DFT results

## SrBi2O6 (P-31m)
r²SCAN+rVV10 results
formation energy: -1.55 eV per atom